Simulation summary

Within DFT (r2SCAN), tetragonal Nb17Mo14O16 [P4/mmm] (spin polarization neglected) is found to have a volumetric mass density of 8.30 g/cm3, a cohesion energy of 6.45 eV atom⁻¹ and a DOS(E_F) of 0.423 per eV per atom.
orthorhombic Cm3AsS2 [Immm] was studied in DFT (r2SCAN), where its formation energy per atom including spin-orbit coupling equals -1.962 eV atom⁻¹ and its DOS at E_F with SOC equals 0.45 per eV per atom.